* NH$_4$CrF$_4$ (space group #135): r2SCAN+U+rVV10 cell volume 345.6 Å³, number of atoms in the cell 40
* lanthanum monobromide (space group #164): vdW-DF-cx cell volume V (Z = 2) 149.9 Å³
* tetragonal lead neodymium telluride PbNd4Te3 (space group I4/mmm): r2SCAN+rVV10 conventional cell volume (Z = 2) 514.9 Å³
* Rh2Ni2Mg3In (space group Fmmm): optB88-vdW unit cell volume (Z = 4) 486.3 Å³
* epsilon-dititanium nitride (space group #136): GFN1-xTB (tight binding) unit cell volume (Z = 2) 74.02 Å³
* Cs$_5$ScO$_4$ (space group #59): r2SCAN+rVV10 cell volume 532.8 Å³, number of atoms in the cell 20
* ZrIrCo5Ge6 (space group Cmm2): DFT (PBEsol) conventional cell volume 344.1 Å³, number of formula units Z 2, volume per atom 13.23 Å³
* Ba$_3$HfO$_5$ (space group #38): r2SCAN meta-GGA volume of the conventional unit cell (36 atoms) 646.6 Å³
* Ta$_2$VMoC$_2$ (space group #156): PET-OMAD-S (machine-learned potential) unit cell volume 75.15 Å³, number of formula units Z 1
* orthorhombic rubidium potassium chloride RbK2Cl3 (space group Immm): DFT (PBEsol) cell volume 380.2 Å³, number of atoms in the cell 12, volume per atom 31.69 Å³
* VCoSi (space group F-43m): r2SCAN meta-GGA volume of the unit cell 155.9 Å³, number of atoms in the cell 12
* Ga4BAs4Sb (space group R3m): r2SCAN meta-GGA unit cell volume (hexagonal axes, Z = 3) 664.8 Å³, volume per atom 22.16 Å³
* HfZr5C6 (space group C2/m): PET-MAD-S 1.6 (machine-learned potential) conventional cell volume 313.5 Å³, number of formula units Z 2
* Ni2Pt (space group I4/mmm): r2SCAN meta-GGA volume of the conventional unit cell 73.80 Å³, number of formula units Z 2
* GaAlP2 (space group Pmc21): DFT (PBEsol) cell volume 162.4 Å³, number of formula units Z 2
* sillenite Bi$_{12}$TiO$_{20}$: r2SCAN+D3 volume of the unit cell (Z = 2) 1045 Å³, volume per atom 15.84 Å³
* Zr$_2$PdS$_6$ (space group #2): HSE06+D3 volume of the conventional unit cell 189.5 Å³, number of formula units Z 1, volume per atom 21.05 Å³
* 3R-copper(I) aluminate: HSE06 hybrid DFT unit cell volume (hexagonal axes) 119.5 Å³, number of atoms in the cell 12
* HfTa$_2$C$_3$ (space group #164): DFT (PBEsol) volume of the unit cell (6 atoms) 67.93 Å³
* K$_2$OsO$_2$Br$_4$ (space group #139): MS0 volume of the conventional unit cell 501.5 Å³, number of atoms in the cell 18
* CuAu-type In$_{0.5}$Ga$_{0.5}$As: r2SCAN+rVV10 volume of the unit cell (4 atoms) 100.9 Å³, volume per atom 25.22 Å³
* Mn$_2$CrI$_7$ (space group #5): r2SCAN+U cell volume V (20 atoms) 836.8 Å³
* Fe8Al (space group R-3): r2SCAN meta-GGA conventional cell volume (hexagonal axes) 320.8 Å³, number of atoms in the cell 27
* NiCo$_2$Si$_2$ (space group #156): OFR2 unit-cell volume (Z = 1) 57.58 Å³
* Zr4Se5S3 (space group P1): GFN1-xTB (tight binding) cell volume V 266.8 Å³, number of formula units Z 1, volume per atom 22.23 Å³
* Mg$_3$Cd$_2$O$_5$ (space group #71): MACE-MPA-0 (machine-learned potential) volume of the conventional unit cell 225.8 Å³, number of formula units Z 2
* Sr$_3$Sn$_2$ (space group #96): r2SCAN meta-GGA volume of the unit cell (20 atoms) 706.6 Å³, volume per atom 35.33 Å³
* Cs4Li3MgSbTe3 (space group P4/nmm): HSE06+D3 unit cell volume (Z = 2) 777.4 Å³, volume per atom 32.39 Å³
* cesium trifluorostannate (space group #221): PET-OMat-S+D3(BJ) (machine-learned potential) volume of the unit cell 108.5 Å³, number of atoms in the cell 5, volume per atom 21.71 Å³
* KNa$_5$AlAs$_3$ (space group #2): r2SCAN meta-GGA unit cell volume (20 atoms) 488.0 Å³, volume per atom 24.40 Å³
* ordered PdAl$_{0.5}$Ga$_{0.5}$Te$_4$ (space group #2): DFT (PBEsol) unit cell volume (12 atoms) 299.2 Å³, volume per atom 24.93 Å³
* BaCu2S2 (space group I41/amd): r2SCAN meta-GGA volume of the unit cell (20 atoms) 500.0 Å³